Calculated properties

compound; symmetry; theory; result
orthorhombic CsBaAu₂; Pmmn; GGA-PBE; "unit cell volume (8 atoms) 307.5 Å³; volume per atom 38.44 Å³"
tetragonal ordered Ge₀.₅Si₀.₅O₂; I-4; r²SCAN; "volume of the conventional unit cell (12 atoms) 184.0 Å³; volume per atom 15.33 Å³"
orthorhombic Mg₂TaSb₃O₁₂; Cmm2; MACE-MPA-0 (machine-learned potential); unit cell volume (Z = 2) 419.4 Å³
hexagonal Ta₃Al₃C₅; P6₃/mmc; r²SCAN; conventional cell volume (Z = 2) 244.3 Å³
tetragonal BeAs₂; I4₁22; r2SCAN+rVV10; volume of the conventional unit cell (12 atoms) 214.8 Å³
Ti; Im-3m; r²SCAN; cell volume V (2 atoms) 34.41 Å³
B1 PbTe; -; GGA-PBEsol; "conventional cell volume 267.3 Å³; number of formula units Z 4; volume per atom 33.41 Å³"
trigonal In₃P₂As; P3m1; GFN1-xTB (tight binding); cell volume (6 atoms) 162.2 Å³
orthorhombic Mo₃Ru; Immm; r²SCAN; "cell volume 121.5 Å³; number of formula units Z 2"
triclinic Sr₂Ni₅O₁₀Br₂; P-1; r2SCAN+rVV10; cell volume V (Z = 1) 304.2 Å³
tetragonal URu₂Si₂; I4/mmm; HSEsol; unit-cell volume (10 atoms) 161.0 Å³
tetragonal B₄P₂BiSb; P-4m2; r²SCAN; "volume of the unit cell 120.9 Å³; number of atoms in the cell 8"
trigonal ordered Cs₀.₅K₀.₅AuTe; P-3m1; r2SCAN+rVV10; unit cell volume (6 atoms) 197.8 Å³
tetragonal CaRuFeP₂; I-4m2; GGA-PBEsol; "unit cell volume (10 atoms) 148.2 Å³; volume per atom 14.82 Å³"
monoclinic LaAlBr₆; C2/c; r²SCAN; "unit-cell volume 1387 Å³; number of formula units Z 4"
trigonal CoCuAl₃; P3m1; GGA-PBE; "unit-cell volume 71.20 Å³; number of formula units Z 1"